DFT results

formula & symmetry & functional & result \\
\hline
Mo4InB2P & P-6m2, no. 187 & PBEsol+DMFT & electronic heat capacity coefficient 10.392 mJ/(mol K²) \\
tantalum monoboride (TaB) & Cmcm, no. 63 & r2SCAN & specific heat capacity at 300 K 0.197 kJ/(kg K); electronic heat capacity 0.2 J/(mol K) \\